DFT results

Q: What does r2SCAN give for AgAlWO5 (Cc)?
A: The total magnetic moment is 0.00 μB per formula unit.

Q: What does r2SCAN give for Cs2Ag3ZrF12 (R-3m)?
A: The total spin moment is 3.00 μB per formula unit.